Calculated properties

Calculations on the W-Zn-Cd-Al compound W$_{3}$Zn$_{2}$CdAl$_{6}$ [Fmmm, No. 69] with HSE06 yield a cell volume (Z = 4) of 729.5 Å³.
With HSE06, we obtain for the Ta-Fe-Ir compound Ta$_{6}$FeIr [Pm$\bar{3}$, No. 200] a unit cell volume (Z = 1) of 131.7 Å³.